{"compound": "intermetallic Pd2CoNi4", "space_group": "#44", "method": "MACE-MPA-0 (machine-learned potential)", "volume of the conventional unit cell (Z = 2) [Å³]": 172.7, "volume per atom [Å³]": 12.33}
{"compound": "intermetallic CoNiAu2Sn8", "space_group": "#139", "method": "DFT-HSE06", "conventional cell volume (24 atoms) [Å³]": 534.6, "volume per atom [Å³]": 22.28}
{"compound": "U4Ru7B6 (uranium ruthenium boride)", "space_group": "#229", "method": "DFT-r2SCAN", "unit-cell volume [Å³]": 458.3, "number of atoms in the cell": 34}
{"compound": "TiMoCN", "space_group": "#160", "method": "MACE-MPA-0 (machine-learned potential)", "unit cell volume (hexagonal axes) [Å³]": 119.1, "number of formula units Z": 3}
{"compound": "intermetallic Ni6IrCo", "space_group": "#123", "method": "DFT-PBEsol", "unit cell volume (Z = 1) [Å³]": 87.60, "volume per atom [Å³]": 10.95}
{"compound": "InN", "space_group": "F-43m", "method": "AM05", "cell volume (8 atoms) [Å³]": 124.3, "volume per atom [Å³]": 15.54}
{"compound": "intermetallic MgSr", "space_group": "#221", "method": "DFT-HSE06", "unit cell volume (Z = 1) [Å³]": 74.90}
{"compound": "LaAc3Fe4O12 (lanthanum actinium iron oxide)", "space_group": "#204", "method": "r2SCAN+U", "conventional cell volume (40 atoms) [Å³]": 500.4}
{"compound": "Bi2InSbTe6", "space_group": "#6", "method": "r2SCAN+rVV10", "volume of the conventional unit cell (Z = 1) [Å³]": 335.3, "volume per atom [Å³]": 33.53}
{"compound": "Si23CSe48", "space_group": "#5", "method": "rev-vdW-DF2", "unit-cell volume [Å³]": 3963, "number of formula units Z": 2}
{"compound": "ScInBi2O6", "space_group": "R3", "method": "MACE-MPA-0 (machine-learned potential)", "conventional cell volume (hexagonal axes, Z = 3) [Å³]": 438.2}
{"compound": "anorpiment (As2S3)", "method": "r2SCAN+rVV10", "conventional cell volume (20 atoms) [Å³]": 493.8}
{"compound": "FeNiGe2 (iron nickel germanide)", "space_group": "#26", "method": "DFT-PBE", "unit cell volume (8 atoms) [Å³]": 108.9}
{"compound": "ScMoO3", "space_group": "R32", "method": "r2SCAN+U", "conventional cell volume (hexagonal axes, Z = 12) [Å³]": 712.8}
{"compound": "C11H18N2Sn", "space_group": "#2", "method": "r2SCAN+rVV10", "conventional cell volume [Å³]": 562.6, "number of atoms in the cell": 64}
{"compound": "CsBaBr3 (cesium barium bromide)", "space_group": "#161", "method": "r2SCAN+rVV10", "cell volume (hexagonal axes, Z = 6) [Å³]": 1363}
{"compound": "Mg3BN3", "space_group": "P63cm", "method": "DFT-HSE06", "unit cell volume (Z = 6) [Å³]": 519.5}
{"compound": "intermetallic V2CuGa", "space_group": "#47", "method": "DFT-r2SCAN", "unit cell volume (4 atoms) [Å³]": 53.48}
{"compound": "TaNi2Si2 (tantalum nickel silicide)", "space_group": "#139", "method": "DFT-r2SCAN", "volume of the unit cell (10 atoms) [Å³]": 126.6}
{"compound": "CsTiPo2", "space_group": "#15", "method": "r2SCAN+rVV10", "unit cell volume (Z = 4) [Å³]": 683.2}
{"compound": "orthorhombic CaTa2O6", "method": "r2SCANh", "cell volume (Z = 4) [Å³]": 444.2, "volume per atom [Å³]": 12.34}
{"compound": "ZrCuGeAs", "space_group": "#129", "method": "DFT-r2SCAN", "unit cell volume (8 atoms) [Å³]": 133.4}
{"compound": "LiScS2 (lithium scandium sulfide)", "space_group": "#123", "method": "DFT-r2SCAN", "volume of the conventional unit cell [Å³]": 69.68, "number of atoms in the cell": 4}
{"compound": "Hg5SeTe4", "space_group": "#82", "method": "DFT-r2SCAN", "cell volume V [Å³]": 684.6, "number of formula units Z": 2}
{"compound": "PbO2 (lead oxide)", "space_group": "#141", "method": "DFT-PBEsol", "volume of the conventional unit cell [Å³]": 194.0, "number of atoms in the cell": 12, "volume per atom [Å³]": 16.17}
{"compound": "I8Br3Cl", "space_group": "#1", "method": "HSE06+D3(BJ)", "unit cell volume (Z = 1) [Å³]": 453.9, "volume per atom [Å³]": 37.82}
{"compound": "NiTeSe", "space_group": "#156", "method": "MACE-MPA-0 (machine-learned potential)", "unit cell volume [Å³]": 63.13, "number of formula units Z": 1, "volume per atom [Å³]": 21.04}
{"compound": "In2AlGaS6 (indium aluminum gallium sulfide)", "space_group": "#146", "method": "DFT (LDA)", "volume of the unit cell (hexagonal axes) [Å³]": 579.1, "number of formula units Z": 3}
{"compound": "K3Na2I5 (potassium sodium iodide)", "space_group": "#71", "method": "DFT-PBEsol", "volume of the conventional unit cell [Å³]": 778.5, "number of formula units Z": 2}
{"compound": "body-centered tetragonal NbO2", "space_group": "#88", "method": "DFT-r2SCAN", "unit-cell volume [Å³]": 1129, "number of formula units Z": 32}
{"compound": "AlVO4 (aluminum vanadium oxide)", "space_group": "#13", "method": "DFT-r2SCAN", "cell volume V [Å³]": 109.2, "number of formula units Z": 2}
{"compound": "LuBiO2I2", "space_group": "#99", "method": "r2SCAN+rVV10", "cell volume V (6 atoms) [Å³]": 142.2}